Simulation summary

rVV10 gives Ti₂CCl₂ MXene a cell volume V of 78.80 Å³ and a number of formula units Z of 1.

DFT-HSE06 predicts that KGaSn (space group P63/mmc) has a cell volume V of 201.5 Å³ and a number of formula units Z of 2.

DFT (LDA) gives Ca3CdO4 (space group Pmmm) a cell volume V (8 atoms) of 103.0 Å³.

DFT-HSE06 gives monoclinic Cs₂Se₅ (space group C2/m) a cell volume V of 498.7 Å³ and a number of atoms in the cell of 14.